First-principles data

- monoclinic manganese iron oxide (Mn2FeO4) (C2/c): r2SCAN meta-GGA max. atomic moment 3.83 μB, saturation magnetization 0.00 T, lowest energy among non-FM spin configurations, referenced to FM -171 meV per magnetic atom; vs lab value: Mn2FeO4 (spinel): saturation moment per atom = 0.221 μB
- K3Cu3MnF12 (C2/c): HSE06 hybrid DFT max. atomic moment 3.25 μB, saturation magnetization 0.00 T
- spinel FeV2O4: DFT (PBE) max. atomic moment 3.11 μB, saturation magnetization 0.00 T, spin polarization ratio at the Fermi energy (absolute value) 100 %, lowest energy among non-FM spin configurations, referenced to FM -188 meV per magnetic atom; vs lab value: saturation moment per atom = 0.151 μB (spinel, 4 K)
- trigonal CsFe(SO4)2 (P-3): r2SCAN+U max. atomic moment 4.08 μB, saturation magnetization 0.00 T, lowest energy among non-FM spin configurations, referenced to FM -5 meV per magnetic atom
- Co3Si2O5(OH)4 (P31m): r2SCAN meta-GGA max. atomic moment 2.56 μB
- monoclinic lead manganese niobium oxide (Pb2MnNbO6) (Cm): r2SCAN+U max. atomic moment 3.29 μB, saturation magnetization 0.00 T, lowest energy among non-FM spin configurations, referenced to FM -7 meV per magnetic atom
- hexagonal scandium iron antimonide (Sc6FeSb2) (P-62m): r2SCAN meta-GGA max. atomic moment 2.38 μB, saturation magnetization 0.05 T, spin polarization ratio at the Fermi energy (absolute value) 56 %, lowest energy among non-FM spin configurations, referenced to FM 18.6 meV per magnetic atom
- tetragonal cesium nickel aluminum oxide (Cs4Ni3AlO8) (P-4): r2SCAN meta-GGA max. atomic moment 1.77 μB, saturation magnetization 0.00 T, lowest energy among non-FM spin configurations, referenced to FM -240 meV per magnetic atom
- Sr2YCu3O7 (Pmmm): r2SCAN meta-GGA max. atomic moment 0.38 μB, saturation magnetization 0.00 T, spin polarization ratio at the Fermi energy (absolute value) 0.0 %, lowest energy among non-FM spin configurations, referenced to FM -19 meV per magnetic atom
- orthorhombic potassium titanium chloride (KTiCl3) (Pnma): r2SCAN+rVV10 max. atomic moment 1.36 μB, saturation magnetization 0.00 T
- cubic W-Al compound W7Al (Im-3m): r2SCAN meta-GGA (remark: the magnetic order is undecided) max. atomic moment 0.07 μB, saturation magnetization 0.03 T, spin polarization ratio at the Fermi energy (absolute value) 12 %, lowest energy among non-FM spin configurations, referenced to FM 0.5 meV per magnetic atom
- hexagonal La-Cd-Pb compound La4CdPb (P-6m2): r2SCAN meta-GGA max. atomic moment 0.32 μB, saturation magnetization 0.11 T, spin polarization ratio at the Fermi energy (absolute value) 53 %, lowest energy among non-FM spin configurations, referenced to FM 14 meV per magnetic atom
- monoclinic manganese iron germanide (Mn4FeGe) (C2/m): r2SCAN meta-GGA max. atomic moment 3.45 μB, saturation magnetization 0.00 T, spin polarization ratio at the Fermi energy (absolute value) 0.0 %, lowest energy among non-FM spin configurations, referenced to FM -148.6 meV per magnetic atom
- rhombohedral lithium ruthenium oxide (LiRuO3) (R-3): r2SCAN meta-GGA max. atomic moment 1.29 μB, saturation magnetization 0.00 T, lowest energy among non-FM spin configurations, referenced to FM -214 meV per magnetic atom
- orthorhombic barium nickel nitride (BaNiN) (Cmcm): r2SCAN meta-GGA max. atomic moment 0.49 μB, saturation magnetization 0.00 T, spin polarization ratio at the Fermi energy (absolute value) 0.0 %, lowest energy among non-FM spin configurations, referenced to FM -27 meV per magnetic atom
- orthorhombic Li-Mn-Ga-Sn compound LiMn6Ga4Sn2 (Amm2): r2SCAN meta-GGA max. atomic moment 3.43 μB, saturation magnetization 0.00 T, spin polarization ratio at the Fermi energy (absolute value) 0.0 %, lowest energy among non-FM spin configurations, referenced to FM -133 meV per magnetic atom